Compound  Symmetry  Method  Result
NaAg2  No. 227  DFT-PBE  cell volume V (24 atoms) 523.4 Å³
Cs2RbMg3H9  R-3m  HSEsol  cell volume V (hexagonal axes, Z = 3) 700.0 Å³; volume per atom 15.56 Å³
Ca2NpPuP4  No. 10  DFT-r2SCAN  cell volume V (8 atoms) 191.9 Å³
CuLi2InF6  No. 146  SevenNet-0 (machine-learned potential)  cell volume V (hexagonal axes) 355.7 Å³; number of atoms in the cell 30